Computed values

MgCdBe2Te4 (Pc) by r²SCAN → magnetic moment 0.00 μB per formula unit
La₄Sb₂Te (I4/mmm) by r²SCAN+rVV10 → magnetic moment 0.00 μB per formula unit
LiPo₄Te₃ (Immm) by r²SCAN+rVV10 → magnetic moment 0.00 μB per formula unit
Ta₂Ni₃Pt₃ (P2₁/m) by r²SCAN → magnetic moment 0.00 μB per formula unit
Ti₆Ta₂Co₁₇Al₆Si (Fm-3m) by r²SCAN → magnetic moment 13.10 μB per formula unit
Zr2V2CuAg3Ga8 (Fmm2) by GGA-PBEsol (remark: another spin order may be lower) → magnetic moment 0.94 μB per formula unit
Li₂Mg₃₀Zn₈O₃₉ (P4/mmm) by r²SCAN → magnetic moment 0.00 μB per formula unit
RaSr3Ti4O12 (P4/mmm) by r²SCAN → magnetic moment 0.00 μB per formula unit
RbRuBrF₅ (P2₁/m) by r²SCAN+rVV10 → magnetic moment 0.00 μB per formula unit
Nb₂OF₈ (C2/m) by r²SCAN → magnetic moment 0.00 μB per formula unit
Pd₃Fe (R-3m) by revTPSS → magnetic moment 3.93 μB per formula unit
RbHf₂Sb₃O₁₂ (R-3c) by PBE0 → magnetic moment 0.00 μB per formula unit
K2CoZn2O4 (C2/c) by r²SCAN → magnetic moment 0.00 μB per formula unit
Ni4Mn3Cu (Fmm2) by DFT-LDA (remark: another spin order may be lower) → magnetic moment 11.21 μB per formula unit
Ti₂Cu₃ (I4/mmm) by r²SCAN → magnetic moment 0.00 μB per formula unit
fluorite CdF₂ (Fm-3m) by r²SCAN → magnetic moment 0.00 μB per formula unit
InGa₃O₆ (R-3) by r²SCAN → magnetic moment 0.00 μB per formula unit
LaCeSiCl₂ (P3m1) by r²SCAN+rVV10 → magnetic moment 0.00 μB per formula unit
Ce2TeSe3 (Pma2) by r²SCAN+rVV10 → magnetic moment 2.0 μB per formula unit
Cr₃Ge (Fm-3m) by GGA-PBEsol (remark: another spin order may be lower) → magnetic moment 1.80 μB per formula unit
Tb3CuSnS7 (P63) by r²SCAN (remark: 4f moments left out) → magnetic moment 0.00 μB per formula unit
Co₅Pt₂Cu (P3m1) by DFT-LDA (remark: another spin order may be lower) → magnetic moment 8.63 μB per formula unit
CsRb₃S₂ (P2₁/m) by r²SCAN+rVV10 → magnetic moment 0.00 μB per formula unit
CeVBr₆ (C2/m) by r²SCAN+U+rVV10 → magnetic moment 3.00 μB per formula unit
LiGeSe (P-3m1) by r²SCAN+rVV10 → magnetic moment 0.00 μB per formula unit
infinite-layer PrNiO₂ by HSE (remark: doubtful; another spin order may be lower) → magnetic moment 1.04 μB per formula unit
Cu₂ZnGeTe₄ (Pc) by HSE → magnetic moment 0.00 μB per formula unit
L12 CrPt3 (Pm-3m) by SCAN+rVV10 → magnetic moment 3.18 μB per formula unit
MnCo₂Al₃ (P4/mmm) by AM05 (remark: other calculations of this phase find no net moment) → magnetic moment 1.81 μB per formula unit
CoNi₂Sn₂S₂ (C2/m) by r²SCAN → magnetic moment 1.50 μB per formula unit
LiMnIn₂Cl₅ (Cmc2₁) by r²SCAN+U+rVV10 → magnetic moment 0.00 μB per formula unit
SrPbAl₄O₂(BO₃)₄ (P-1) by r²SCAN → magnetic moment 0.00 μB per formula unit